Calculated properties

1. MgSnO3 (R3c), N on O's site, in the growth that favours it most: r²SCAN with HSE06 band edges formation energy E_f of the defect with charge +3 for a Fermi level at the top of the valence band -0.59 eV, formation energy E_f of the defect with charge 0 for a Fermi level at the top of the valence band 3.27 eV, formation energy E_f of the defect with charge -1 for a Fermi level at the top of the valence band 6.10 eV
2. triclinic Mn3Sn(PO4)6 (P1, No. 1): r²SCAN+U bulk modulus 66 GPa
3. monoclinic Ti2VC2 (C2/m, No. 12): r²SCAN elastic constant C11 404 GPa, elastic constant C12 85.2 GPa, elastic constant C13 101 GPa, elastic constant C22 428 GPa, elastic constant C23 103 GPa, elastic constant C33 366 GPa
4. amorphous hafnium-silicon-nitrogen-oxygen (18.2 at.% Hf, 18.2 at.% Si, 18.2 at.% N and 45.5 at.% O), V(O) center, mean of the individual site values, EF at the valence band top, Δμ = 0 relative to the O2 molecule: HSE06 (remark: this method failed its lab check in oxides; a learned potential made the glass) E_f (q = +2) 0.25 eV, E_f (q = +1) 3.35 eV, E_f (q = 0) 5.37 eV, E_f (q = -1) 9.17 eV, E_f (q = -2) 13.03 eV
5. Zr3Te (I-4): Meep, on r²SCAN wire-grid extinction ratio (ER) at λ = 365 nm 25.8 dB, wire-grid transmittance T at λ = 365 nm 65 %
6. SrMg3SiN4 (I41/a), P on Si's site: r²SCAN with HSE06 band edges ε(0/+) − Ev 3.42 eV, Ec − ε(0/+) 0.34 eV, ε(−/0) − Ev 3.75 eV, Ec − ε(−/0) 0.01 eV
7. W2Si (Fddd): optB86b-vdW mean atomic volume 14.5 A^3/atom
8. orthorhombic Sr7Ge3N2 (Cmmm, No. 65): r²SCAN plasma energy 1.64 eV, rms electron group velocity at EF 3.51 ×10⁵ m/s, resistivity–mean free path product (ρλ) 72.7 ×10⁻¹⁶ Ω m², lowest Drude plasma frequency 0.54 eV, Drude plasma energy (maximum over directions) 2.23 eV, ρλ product along the best axis 39.3 ×10⁻¹⁶ Ω m²
9. orthorhombic Pd4Cu3Te (Fmmm, No. 69): r²SCAN N(EF) 0.41 per eV per atom
10. rhombohedral Sr3Mn2O8 (R-3m, No. 166): r²SCAN+U elastic constant C11 131 GPa, elastic constant C12 58.6 GPa, elastic constant C13 64.7 GPa, elastic constant C33 202 GPa, elastic constant C44 38.6 GPa, elastic constant C14 -5.5 GPa
11. orthorhombic ScRuB4 (Cmmm, No. 65): r²SCAN absolute value of the nuclear quadrupole coupling constant of ruthenium 29.1 MHz, maximum ruthenium nuclear quadrupole resonance (NQR) frequency 8.62 MHz
12. orthorhombic Ba3P4 (Fdd2, No. 43): HSE06+SOC Seebeck coefficient S of the undoped material at 600 K -284 μV K⁻¹, Seebeck coefficient S of the undoped material at 900 K -308 μV K⁻¹
13. cubic La6LuScO2 (Fm-3m, No. 225), (001)-plane biaxial strain: -1%: PBEsol calculated band gap 0.00 eV
14. monoclinic Ba2CaGa2P4 (C2/m, No. 12), conduction-band electrons: r²SCAN+SOC (remark: The undoped crystal's own electrons and holes change the coefficient by 10 μV/K or more up to 10¹⁸ per cm³ at 600 K and up to 10¹⁹ at 900 K, and the second set's often at heavier doping and lower temperature too. Those values hang on the gap, and on giving electrons and holes the same relaxation time. r2SCAN usually makes a gap too narrow. HSE06 gives these bands a gap of 0.86 eV) highest power factor normalised by the relaxation time at 300 K with a Seebeck coefficient of magnitude no less than 100 microvolts per K 11 ×10¹⁰ W/(m K² s)
15. triclinic C14H23NO2 (P-1, No. 2): r²SCAN+rVV10 convex hull distance ΔE_hull 92 meV/atom, E_coh 4.54 eV/atom, density 1.37 g cm⁻³
16. AuSnP2 (C2/m): r²SCAN mean Bader basin volume V_Bader of Au 22.5 Å^3, mean Bader basin volume V_Bader of Sn 21.7 Å^3, mean Bader basin volume V_Bader of P 19.8 Å^3
17. Ca6Sn2O (Fm-3m): r²SCAN 5s orbital population per Sn atom (occupied states) 1.7, occupied Sn 5s band center relative to the valence band maximum -6.85 eV, 5p orbital population per Sn atom (occupied states) 4.5, occupied Sn 5p band center relative to the valence band maximum -1.42 eV, 2p orbital population per O atom (occupied states) 5.4, occupied O 2p band center relative to the valence band maximum -5.08 eV
18. rhombohedral Zr2VMn (R-3m, No. 166), fixed Zr2VW cell: HSEsol calculated band gap 0.00 eV
19. orthorhombic MgHg2Se3 (Imm2, No. 44), conduction-band electrons: r²SCAN+SOC (remark: The undoped crystal's own electrons and holes change the coefficient by 10 μV/K or more up to 10¹⁸ per cm³ at 900 K, and the second set's often at heavier doping and lower temperature too. Those values hang on the gap, and on giving electrons and holes the same relaxation time. r2SCAN usually makes a gap too narrow. HSE06 gives these bands a gap of 0.88 eV) Seebeck coefficient at 600 K and a carrier concentration of 1e+18 cm⁻³ -255 μV K⁻¹, Seebeck coefficient at 600 K and a carrier concentration of 1e+19 cm⁻³ -107 μV K⁻¹
20. rhombohedral Rb3Np3ZrSe8 (R-3m, No. 166): r²SCAN+rVV10 4p orbital population per Se atom (occupied states) 4.7, occupied Se 4p band center relative to the valence band maximum -2.89 eV
21. B2 ScPt (Pm-3m, No. 221), (110)-oriented surface, t_film = 13.8 Å: rev-vdW-DF2 (remark: doubtful: it includes the strain energy of another functional's geometry) γ_surf 1.41 J m-2
22. V4GeSiC2 (P-6m2): r²SCAN elastic constant C11 315 GPa, elastic constant C12 135 GPa, elastic constant C13 161 GPa, elastic constant C33 335 GPa, elastic constant C44 186 GPa
23. monoclinic Ca5Zn4 (C2/m, No. 12), (001)-oriented surface, top layer a half layer of Ca, then CaZn: r²SCAN directionally averaged tensile surface stress 0.7 N/m
24. TiFe2Ni9 (P4/mmm): r²SCAN (remark: metallic, and in good metals electrons carry most of the heat) bulk/shear modulus ratio 2.02, vl 6.39 km/s, transverse acoustic velocity 3.49 km/s, average speed of sound 3.89 km/s, Debye temperature TD 520 K, κph,min 1.5 W/(m K)